HSE06 predicts that TlScS2 (R-3m) has a magnetic moment of 0.00 μB/formula unit.
PBEsol predicts that URhSn (P-62m, No. 189) (remark: other calculations of this phase find no net moment) has a magnetic moment of 2.10 μB/formula unit.
r2SCAN gives Pr<sub>2</sub>MgO<sub>4</sub> (Pbam, No. 55) (remark: 4f moments left out) a magnetic moment of 0.00 μB/formula unit.
r2SCAN predicts that CaRhGa6 (P4/mmm) has a magnetic moment of 0.00 μB/formula unit.